{"formula": "monoclinic hydrogen iodide (HI)", "sg": "#15", "xc": "r2SCAN+rVV10 shifted to the HSE06 gap", "static index of refraction (electronic only)": 1.89, "clamped-ion dielectric permittivity ε(∞)": 3.56, "index of refraction at 589 nm": 1.94, "birefringence in the long-wavelength limit": 0.267, "birefringence value (Δn) at λ = 589 nm": 0.304, "Abbe's number": 23}
{"formula": "rhombohedral Tl2Ca(CO3)2", "sg": "#166", "xc": "r2SCAN+rVV10 shifted to the HSE06 gap", "static index of refraction (electronic only)": 1.94, "clamped-ion dielectric permittivity ε(∞)": 3.76, "index of refraction at 589 nm": 1.99, "birefringence in the long-wavelength limit": 0.204, "birefringence value (Δn) at λ = 589 nm": 0.224, "Abbe's number": 26}
{"formula": "monoclinic SrMgBr4", "sg": "#10", "xc": "r2SCAN+rVV10 shifted to the HSE06 gap", "static index of refraction (electronic only)": 1.79, "clamped-ion dielectric permittivity ε(∞)": 3.19, "index of refraction at 589 nm": 1.82, "birefringence in the long-wavelength limit": 0.042, "birefringence value (Δn) at λ = 589 nm": 0.046, "Abbe's number": 35}
{"formula": "monoclinic KSc(SO4)2", "sg": "#12", "observed": "KSc(SO4)2 (phase not stated): refractive index = 1.528 (single crystal, at 589 nm, in the basal plane, crystals regarded as uniaxial positive)", "xc": "r2SCAN shifted to the HSE06 gap", "static index of refraction (electronic only)": 1.58, "clamped-ion dielectric permittivity ε(∞)": 2.49, "index of refraction at 589 nm": 1.59, "birefringence in the long-wavelength limit": 0.013, "birefringence value (Δn) at λ = 589 nm": 0.013, "Abbe's number": 61}
{"formula": "orthorhombic lead bromide hydroxide (Pb(OH)Br)", "sg": "#62", "xc": "r2SCAN shifted to the HSE06 gap with spin–orbit coupling", "static index of refraction (electronic only)": 2.15, "clamped-ion dielectric permittivity ε(∞)": 4.63, "index of refraction at 589 nm": 2.26, "birefringence in the long-wavelength limit": 0.082, "birefringence value (Δn) at λ = 589 nm": 0.105, "Abbe's number": 14}
{"formula": "trigonal CaAgAlF6", "sg": "#163", "xc": "r2SCAN shifted to the HSE06 gap", "static index of refraction (electronic only)": 1.47, "clamped-ion dielectric permittivity ε(∞)": 2.16, "index of refraction at 589 nm": 1.48, "birefringence in the long-wavelength limit": 0.017, "birefringence value (Δn) at λ = 589 nm": 0.018, "Abbe's number": 88}
{"formula": "monoclinic K3Pm2TmTe6", "sg": "#12", "xc": "r2SCAN+rVV10 shifted to the HSE06 gap", "static index of refraction (electronic only)": 2.50, "clamped-ion dielectric permittivity ε(∞)": 6.27, "index of refraction at 589 nm": 2.82, "birefringence in the long-wavelength limit": 0.183, "birefringence value (Δn) at λ = 589 nm": 0.336, "direct optical absorption onset E_onset at 1 μm⁻¹ [eV]": 2.77}
{"formula": "rhombohedral ordered Mg0.5Cd0.5O", "sg": "#160", "xc": "r2SCAN shifted to the HSE06 gap", "static index of refraction (electronic only)": 1.91, "clamped-ion dielectric permittivity ε(∞)": 3.65, "index of refraction at 589 nm": 2.08, "birefringence in the long-wavelength limit": 0.044, "birefringence value (Δn) at λ = 589 nm": 0.041, "direct optical absorption onset E_onset at 1 μm⁻¹ [eV]": 2.19}